When orthorhombic TlYb$_{2}$ (Pnma) is calculated with a learned potential, quasi-harmonic to first order, on a structure that the potential relaxed and DFT didn't, the orientationally averaged coefficient of linear thermal expansion α at 300 K from a machine-learned interatomic potential is 29.7 ppm/K, the average Grüneisen parameter at 300 K from a machine-learning potential is 1.68, the thermal pressure coefficient at 300 K from a machine-learning potential is 2.32 MPa/K, the linear thermal expansion coefficient along the a axis at 300 K from a machine-learning potential is 40.9 ppm/K, the b-axis CTE at 300 K (ML potential) is 25.6 ppm/K and the linear thermal expansion coefficient α$_{c}$ at 300 K calculated with a machine learning interatomic potential is 22.6 ppm/K. When rhombohedral Cd$_{14}$Y$_{2}$Zn$_{3}$ (R-3m) is calculated with a learned potential, quasi-harmonic to first order, on a structure that the potential relaxed and DFT didn't, the orientationally averaged coefficient of linear thermal expansion α at 300 K from a machine-learned interatomic potential is 20.6 ppm/K, the average Grüneisen parameter at 300 K from a machine-learning potential is 2.24, the thermal pressure coefficient at 300 K from a machine-learning potential is 4.41 MPa/K, the linear thermal expansion coefficient along the a axis at 300 K from a machine-learning potential is 22.6 ppm/K, the b-axis CTE at 300 K (ML potential) is 22.6 ppm/K and the linear thermal expansion coefficient α$_{c}$ at 300 K calculated with a machine learning interatomic potential is 16.7 ppm/K. When tetragonal InMg$_{2}$Pt$_{2}$ (P4/mbm) is calculated with PET-OMAD, quasi-harmonic to first order (on a structure that the potential relaxed and DFT didn't), the orientationally averaged coefficient of linear thermal expansion α at 300 K from a machine-learned interatomic potential is 13.9 ppm/K, the linear thermal expansion coefficient along the a axis at 300 K from a machine-learning potential is -0.7 ppm/K, the b-axis CTE at 300 K (ML potential) is -0.7 ppm/K and the linear thermal expansion coefficient α$_{c}$ at 300 K calculated with a machine learning interatomic potential is 43.3 ppm/K. When orthorhombic B$_{8}$Co$_{2}$LuMg (Amm2) is calculated with PET-OMat, quasi-harmonic to first order, on a structure that the potential relaxed and DFT didn't, the orientationally averaged coefficient of linear thermal expansion α at 300 K from a machine-learned interatomic potential is 7.8 ppm/K, the MLIP-predicted mean CLTE, 300 K to 1000 K is 9.9 ppm/K, the average Grüneisen parameter at 300 K from a machine-learning potential is 1.49, the thermal pressure coefficient at 300 K from a machine-learning potential is 4.54 MPa/K, the linear thermal expansion coefficient along the a axis at 300 K from a machine-learning potential is 10.6 ppm/K and the b-axis CTE at 300 K (ML potential) is 7.2 ppm/K. We ran a learned potential, quasi-harmonic to first order, on a structure that the potential relaxed and DFT didn't on tetragonal GeMg$_{2}$Rh$_{2}$ (P4/mbm) and found that its orientationally averaged coefficient of linear thermal expansion α at 300 K from a machine-learned interatomic potential is 8.7 ppm/K, its MLIP-predicted mean CLTE, 300 K to 1000 K is 9.4 ppm/K, its average Grüneisen parameter at 300 K from a machine-learning potential is 1.25, its thermal pressure coefficient at 300 K from a machine-learning potential is 2.94 MPa/K, its linear thermal expansion coefficient along the a axis at 300 K from a machine-learning potential is 6.7 ppm/K and its b-axis CTE at 300 K (ML potential) is 6.7 ppm/K. We ran a learned potential, quasi-harmonic to first order, on a structure that the potential relaxed and DFT didn't on hexagonal HoInMg (P-62m) and found that its orientationally averaged coefficient of linear thermal expansion α at 300 K from a machine-learned interatomic potential is 13.8 ppm/K, its MLIP-predicted mean CLTE, 300 K to 1000 K is 14.3 ppm/K, its average Grüneisen parameter at 300 K from a machine-learning potential is 1.52, its thermal pressure coefficient at 300 K from a machine-learning potential is 2.45 MPa/K, its linear thermal expansion coefficient along the a axis at 300 K from a machine-learning potential is 15.3 ppm/K and its b-axis CTE at 300 K (ML potential) is 15.3 ppm/K. We ran PET-MAD, quasi-harmonic to first order (on a structure that the potential relaxed and DFT didn't) on tetragonal Ag$_{5}$Li$_{2}$Ti$_{3}$ (P4/nmm) and found that its orientationally averaged coefficient of linear thermal expansion α at 300 K from a machine-learned interatomic potential is 16.4 ppm/K, its MLIP-predicted mean CLTE, 300 K to 1000 K is 17.1 ppm/K, its linear thermal expansion coefficient along the a axis at 300 K from a machine-learning potential is 16.8 ppm/K, its b-axis CTE at 300 K (ML potential) is 16.8 ppm/K and its linear thermal expansion coefficient α$_{c}$ at 300 K calculated with a machine learning interatomic potential is 15.6 ppm/K. We ran PET-OMAD, quasi-harmonic to first order (on a structure that the potential relaxed and DFT didn't) on tetragonal Ba$_{3}$Hf$_{2}$O$_{12}$Ta$_{2}$ (P-4m2) and found that its orientationally averaged coefficient of linear thermal expansion α at 300 K from a machine-learned interatomic potential is 5.1 ppm/K, its MLIP-predicted mean CLTE, 300 K to 1000 K is 6.1 ppm/K, its average Grüneisen parameter at 300 K from a machine-learning potential is 1.13, its linear thermal expansion coefficient along the a axis at 300 K from a machine-learning potential is 4.4 ppm/K, its b-axis CTE at 300 K (ML potential) is 4.4 ppm/K and its linear thermal expansion coefficient α$_{c}$ at 300 K calculated with a machine learning interatomic potential is 6.5 ppm/K. Experimentally, RbZr2(PO4)3 (R-3c) has a linear thermal expansion coefficient of -0.36 10⁻⁶/K (rhombohedral, NaZr2(PO4)3 type, 293 to 1273 K, average linear coefficient). We ran a learned potential, quasi-harmonic to first order, on a structure that the potential relaxed and DFT didn't on RbZr2(PO4)3 (R-3c) and found that its orientationally averaged coefficient of linear thermal expansion α at 300 K from a machine-learned interatomic potential is -4.8 ppm/K, its MLIP-predicted mean CLTE, 300 K to 1000 K is -3.8 ppm/K, its average Grüneisen parameter at 300 K from a machine-learning potential is -0.99, its thermal pressure coefficient at 300 K from a machine-learning potential is -1.84 MPa/K, its linear thermal expansion coefficient along the a axis at 300 K from a machine-learning potential is -8.2 ppm/K and its b-axis CTE at 300 K (ML potential) is -8.2 ppm/K. We ran a learned potential, quasi-harmonic to first order, on a structure that the potential relaxed and DFT didn't on cubic KLaS$_{2}$ (Fd-3m) and found that its orientationally averaged coefficient of linear thermal expansion α at 300 K from a machine-learned interatomic potential is 13.1 ppm/K, its MLIP-predicted mean CLTE, 300 K to 1000 K is 13.7 ppm/K, its average Grüneisen parameter at 300 K from a machine-learning potential is 1.32, its thermal pressure coefficient at 300 K from a machine-learning potential is 1.83 MPa/K, its linear thermal expansion coefficient along the a axis at 300 K from a machine-learning potential is 13.1 ppm/K and its b-axis CTE at 300 K (ML potential) is 13.1 ppm/K. We ran a learned potential, quasi-harmonic to first order, on a structure that the potential relaxed and DFT didn't on orthorhombic B$_{2}$BeC$_{2}$ (P2$_{1}$2$_{1}$2$_{1}$) and found that its orientationally averaged coefficient of linear thermal expansion α at 300 K from a machine-learned interatomic potential is 3.8 ppm/K, its MLIP-predicted mean CLTE, 300 K to 1000 K is 6.2 ppm/K, its average Grüneisen parameter at 300 K from a machine-learning potential is 0.74, its thermal pressure coefficient at 300 K from a machine-learning potential is 1.76 MPa/K, its linear thermal expansion coefficient along the a axis at 300 K from a machine-learning potential is 9.1 ppm/K and its b-axis CTE at 300 K (ML potential) is 1.0 ppm/K. When SiP2 (Pmc21) is calculated with a learned potential, quasi-harmonic to first order, on a structure that the potential relaxed and DFT didn't, the orientationally averaged coefficient of linear thermal expansion α at 300 K from a machine-learned interatomic potential is 5.7 ppm/K, the MLIP-predicted mean CLTE, 300 K to 1000 K is 6.4 ppm/K, the average Grüneisen parameter at 300 K from a machine-learning potential is 0.27, the thermal pressure coefficient at 300 K from a machine-learning potential is 0.43 MPa/K, the linear thermal expansion coefficient along the a axis at 300 K from a machine-learning potential is 3.6 ppm/K and the b-axis CTE at 300 K (ML potential) is 9.0 ppm/K. We ran PET-OMAD, quasi-harmonic to first order (on a structure that the potential relaxed and DFT didn't) on TiTaW2 (Fm-3m) and found that its orientationally averaged coefficient of linear thermal expansion α at 300 K from a machine-learned interatomic potential is 6.9 ppm/K, its MLIP-predicted mean CLTE, 300 K to 1000 K is 7.1 ppm/K, its average Grüneisen parameter at 300 K from a machine-learning potential is 1.73, its linear thermal expansion coefficient along the a axis at 300 K from a machine-learning potential is 6.9 ppm/K, its b-axis CTE at 300 K (ML potential) is 6.9 ppm/K and its linear thermal expansion coefficient α$_{c}$ at 300 K calculated with a machine learning interatomic potential is 6.9 ppm/K. When cubic Pd$_{16}$S$_{7}$ (I-43m) is calculated with a learned potential, quasi-harmonic to first order, on a structure that the potential relaxed and DFT didn't, the orientationally averaged coefficient of linear thermal expansion α at 300 K from a machine-learned interatomic potential is 10.2 ppm/K, the MLIP-predicted mean CLTE, 300 K to 1000 K is 10.8 ppm/K, the average Grüneisen parameter at 300 K from a machine-learning potential is 1.93, the thermal pressure coefficient at 300 K from a machine-learning potential is 4.79 MPa/K, the linear thermal expansion coefficient along the a axis at 300 K from a machine-learning potential is 10.2 ppm/K and the b-axis CTE at 300 K (ML potential) is 10.2 ppm/K. When rhombohedral CrCuO$_{2}$ (R-3m) is calculated with a learned potential, quasi-harmonic to first order, on a structure that the potential relaxed and DFT didn't, the orientationally averaged coefficient of linear thermal expansion α at 300 K from a machine-learned interatomic potential is 4.7 ppm/K, the MLIP-predicted mean CLTE, 300 K to 1000 K is 6.3 ppm/K, the average Grüneisen parameter at 300 K from a machine-learning potential is 0.81, the thermal pressure coefficient at 300 K from a machine-learning potential is 2.27 MPa/K, the linear thermal expansion coefficient along the a axis at 300 K from a machine-learning potential is 6.4 ppm/K and the b-axis CTE at 300 K (ML potential) is 6.4 ppm/K. When orthorhombic Al$_{6}$Pt$_{5}$Y$_{3}$ (Immm) is calculated with a learned potential, quasi-harmonic to first order, on a structure that the potential relaxed and DFT didn't, the orientationally averaged coefficient of linear thermal expansion α at 300 K from a machine-learned interatomic potential is 9.4 ppm/K, the MLIP-predicted mean CLTE, 300 K to 1000 K is 9.9 ppm/K, the average Grüneisen parameter at 300 K from a machine-learning potential is 1.77, the thermal pressure coefficient at 300 K from a machine-learning potential is 3.85 MPa/K, the linear thermal expansion coefficient along the a axis at 300 K from a machine-learning potential is 9.1 ppm/K and the b-axis CTE at 300 K (ML potential) is 6.4 ppm/K. When hexagonal HfLa$_{3}$Sb$_{5}$ (P6$_{3}$/mcm) is calculated with a learned potential, quasi-harmonic to first order, on a structure that the potential relaxed and DFT didn't, the orientationally averaged coefficient of linear thermal expansion α at 300 K from a machine-learned interatomic potential is 10.2 ppm/K, the MLIP-predicted mean CLTE, 300 K to 1000 K is 10.4 ppm/K, the average Grüneisen parameter at 300 K from a machine-learning potential is 1.49, the thermal pressure coefficient at 300 K from a machine-learning potential is 2.16 MPa/K, the linear thermal expansion coefficient along the a axis at 300 K from a machine-learning potential is 10.4 ppm/K and the b-axis CTE at 300 K (ML potential) is 10.4 ppm/K. We ran a learned potential, quasi-harmonic to first order, on a structure that the potential relaxed and DFT didn't on cubic AlInSc$_{2}$ (Fm-3m) and found that its orientationally averaged coefficient of linear thermal expansion α at 300 K from a machine-learned interatomic potential is 14.9 ppm/K, its MLIP-predicted mean CLTE, 300 K to 1000 K is 15.6 ppm/K, its average Grüneisen parameter at 300 K from a machine-learning potential is 1.77, its thermal pressure coefficient at 300 K from a machine-learning potential is 3.32 MPa/K, its linear thermal expansion coefficient along the a axis at 300 K from a machine-learning potential is 14.9 ppm/K and its b-axis CTE at 300 K (ML potential) is 14.9 ppm/K. When tetragonal CdHgN$_{8}$P$_{4}$ (P-4) is calculated with PET-OMAD, quasi-harmonic to first order (on a structure that the potential relaxed and DFT didn't), the orientationally averaged coefficient of linear thermal expansion α at 300 K from a machine-learned interatomic potential is 4.0 ppm/K, the MLIP-predicted mean CLTE, 300 K to 1000 K is 5.4 ppm/K, the linear thermal expansion coefficient along the a axis at 300 K from a machine-learning potential is 5.9 ppm/K, the b-axis CTE at 300 K (ML potential) is 5.9 ppm/K and the linear thermal expansion coefficient α$_{c}$ at 300 K calculated with a machine learning interatomic potential is 0.1 ppm/K. When orthorhombic ScZr (Pmma) is calculated with PET-OMAD, quasi-harmonic to first order (on a structure that the potential relaxed and DFT didn't), the orientationally averaged coefficient of linear thermal expansion α at 300 K from a machine-learned interatomic potential is 6.8 ppm/K, the average Grüneisen parameter at 300 K from a machine-learning potential is 0.80, the linear thermal expansion coefficient along the a axis at 300 K from a machine-learning potential is -1.0 ppm/K, the b-axis CTE at 300 K (ML potential) is 1.4 ppm/K and the linear thermal expansion coefficient α$_{c}$ at 300 K calculated with a machine learning interatomic potential is 20.0 ppm/K. We ran a learned potential, quasi-harmonic to first order, on a structure that the potential relaxed and DFT didn't on orthorhombic Br$_{12}$Li$_{4}$MnZr$_{2}$ (Cmmm) and found that its orientationally averaged coefficient of linear thermal expansion α at 300 K from a machine-learned interatomic potential is 33.3 ppm/K, its average Grüneisen parameter at 300 K from a machine-learning potential is 1.41, its thermal pressure coefficient at 300 K from a machine-learning potential is 2.21 MPa/K, its linear thermal expansion coefficient along the a axis at 300 K from a machine-learning potential is 31.4 ppm/K, its b-axis CTE at 300 K (ML potential) is 44.2 ppm/K and its linear thermal expansion coefficient α$_{c}$ at 300 K calculated with a machine learning interatomic potential is 24.4 ppm/K. We ran PET-OMAD, quasi-harmonic to first order (on a structure that the potential relaxed and DFT didn't) on 2H-LiNbS$_{2}$ and found that its orientationally averaged coefficient of linear thermal expansion α at 300 K from a machine-learned interatomic potential is 13.5 ppm/K, its average Grüneisen parameter at 300 K from a machine-learning potential is 1.33, its linear thermal expansion coefficient along the a axis at 300 K from a machine-learning potential is 7.7 ppm/K, its b-axis CTE at 300 K (ML potential) is 7.7 ppm/K and its linear thermal expansion coefficient α$_{c}$ at 300 K calculated with a machine learning interatomic potential is 25.1 ppm/K. We ran a learned potential, quasi-harmonic to first order, on a structure that the potential relaxed and DFT didn't on orthorhombic Ge$_{4}$La$_{2}$Rh$_{3}$ (Cmcm) and found that its orientationally averaged coefficient of linear thermal expansion α at 300 K from a machine-learned interatomic potential is 9.1 ppm/K, its MLIP-predicted mean CLTE, 300 K to 1000 K is 9.5 ppm/K, its average Grüneisen parameter at 300 K from a machine-learning potential is 1.68, its thermal pressure coefficient at 300 K from a machine-learning potential is 3.45 MPa/K, its linear thermal expansion coefficient along the a axis at 300 K from a machine-learning potential is 11.7 ppm/K and its b-axis CTE at 300 K (ML potential) is 5.7 ppm/K. We ran a learned potential, quasi-harmonic to first order, on a structure that the potential relaxed and DFT didn't on orthorhombic B$_{4}$MnZn (Pbam) and found that its orientationally averaged coefficient of linear thermal expansion α at 300 K from a machine-learned interatomic potential is 8.0 ppm/K, its MLIP-predicted mean CLTE, 300 K to 1000 K is 10.1 ppm/K, its average Grüneisen parameter at 300 K from a machine-learning potential is 1.30, its thermal pressure coefficient at 300 K from a machine-learning potential is 4.11 MPa/K, its linear thermal expansion coefficient along the a axis at 300 K from a machine-learning potential is -1.9 ppm/K and its b-axis CTE at 300 K (ML potential) is 15.5 ppm/K. We ran a learned potential, quasi-harmonic to first order, on a structure that the potential relaxed and DFT didn't on Mg2Pd5CdBi2 (R3m) and found that its orientationally averaged coefficient of linear thermal expansion α at 300 K from a machine-learned interatomic potential is 19.3 ppm/K, its average Grüneisen parameter at 300 K from a machine-learning potential is 2.82, its thermal pressure coefficient at 300 K from a machine-learning potential is 6.48 MPa/K, its linear thermal expansion coefficient along the a axis at 300 K from a machine-learning potential is 18.4 ppm/K, its b-axis CTE at 300 K (ML potential) is 18.4 ppm/K and its linear thermal expansion coefficient α$_{c}$ at 300 K calculated with a machine learning interatomic potential is 21.2 ppm/K. When CNb (Fm-3m) is measured, the linear thermal expansion coefficient is 6.84 10⁻⁶/K (face-centred cubic) and the linear thermal expansion coefficient is 6.6 10⁻⁶/K (298 K). We ran PET-OMAD, quasi-harmonic to first order, on a structure that the potential relaxed and DFT didn't on rock-salt CNb (Fm-3m) and found that its orientationally averaged coefficient of linear thermal expansion α at 300 K from a machine-learned interatomic potential is 8.7 ppm/K, its MLIP-predicted mean CLTE, 300 K to 1000 K is 10.1 ppm/K, its average Grüneisen parameter at 300 K from a machine-learning potential is 2.46, its thermal pressure coefficient at 300 K from a machine-learning potential is 6.98 MPa/K, its linear thermal expansion coefficient along the a axis at 300 K from a machine-learning potential is 8.7 ppm/K and its b-axis CTE at 300 K (ML potential) is 8.7 ppm/K. When rhombohedral Hg$_{2}$Na$_{3}$Pb$_{2}$Tm (R3m) is calculated with a learned potential, quasi-harmonic to first order, on a structure that the potential relaxed and DFT didn't, the orientationally averaged coefficient of linear thermal expansion α at 300 K from a machine-learned interatomic potential is 29.9 ppm/K, the average Grüneisen parameter at 300 K from a machine-learning potential is 1.80, the thermal pressure coefficient at 300 K from a machine-learning potential is 2.91 MPa/K, the linear thermal expansion coefficient along the a axis at 300 K from a machine-learning potential is 34.2 ppm/K, the b-axis CTE at 300 K (ML potential) is 34.2 ppm/K and the linear thermal expansion coefficient α$_{c}$ at 300 K calculated with a machine learning interatomic potential is 21.4 ppm/K. We ran PET-OMAD, quasi-harmonic to first order (on a structure that the potential relaxed and DFT didn't) on NbIrGe (F-43m) and found that its orientationally averaged coefficient of linear thermal expansion α at 300 K from a machine-learned interatomic potential is 7.4 ppm/K, its MLIP-predicted mean CLTE, 300 K to 1000 K is 7.8 ppm/K, its average Grüneisen parameter at 300 K from a machine-learning potential is 1.86, its linear thermal expansion coefficient along the a axis at 300 K from a machine-learning potential is 7.4 ppm/K, its b-axis CTE at 300 K (ML potential) is 7.4 ppm/K and its linear thermal expansion coefficient α$_{c}$ at 300 K calculated with a machine learning interatomic potential is 7.4 ppm/K. When orthorhombic RhY$_{3}$ (Pnma) is calculated with a learned potential, quasi-harmonic to first order, on a structure that the potential relaxed and DFT didn't, the orientationally averaged coefficient of linear thermal expansion α at 300 K from a machine-learned interatomic potential is 11.2 ppm/K, the average Grüneisen parameter at 300 K from a machine-learning potential is 1.35, the thermal pressure coefficient at 300 K from a machine-learning potential is 2.04 MPa/K, the linear thermal expansion coefficient along the a axis at 300 K from a machine-learning potential is 10.5 ppm/K, the b-axis CTE at 300 K (ML potential) is 22.4 ppm/K and the linear thermal expansion coefficient α$_{c}$ at 300 K calculated with a machine learning interatomic potential is 0.7 ppm/K. We ran PET-OMat, quasi-harmonic to first order (on a structure that the potential relaxed and DFT didn't) on monoclinic Cl$_{6}$GdNaRb$_{2}$ (P2$_{1}$/c) and found that its orientationally averaged coefficient of linear thermal expansion α at 300 K from a machine-learned interatomic potential is 39.7 ppm/K and its average Grüneisen parameter at 300 K from a machine-learning potential is 1.60. We ran a learned potential, quasi-harmonic to first order, on a structure that the potential relaxed and DFT didn't on cubic AuLi$_{6}$Zn (Pm-3) and found that its orientationally averaged coefficient of linear thermal expansion α at 300 K from a machine-learned interatomic potential is 34.0 ppm/K, its average Grüneisen parameter at 300 K from a machine-learning potential is 1.28, its thermal pressure coefficient at 300 K from a machine-learning potential is 2.91 MPa/K, its linear thermal expansion coefficient along the a axis at 300 K from a machine-learning potential is 34.0 ppm/K, its b-axis CTE at 300 K (ML potential) is 34.0 ppm/K and its linear thermal expansion coefficient α$_{c}$ at 300 K calculated with a machine learning interatomic potential is 34.0 ppm/K. We ran a learned potential, quasi-harmonic to first order, on a structure that the potential relaxed and DFT didn't on tetragonal P$_{2}$Pd$_{2}$Tb (I4/mmm) and found that its orientationally averaged coefficient of linear thermal expansion α at 300 K from a machine-learned interatomic potential is 14.2 ppm/K, its average Grüneisen parameter at 300 K from a machine-learning potential is 2.64, its thermal pressure coefficient at 300 K from a machine-learning potential is 6.26 MPa/K, its linear thermal expansion coefficient along the a axis at 300 K from a machine-learning potential is 10.1 ppm/K, its b-axis CTE at 300 K (ML potential) is 10.1 ppm/K and its linear thermal expansion coefficient α$_{c}$ at 300 K calculated with a machine learning interatomic potential is 22.2 ppm/K.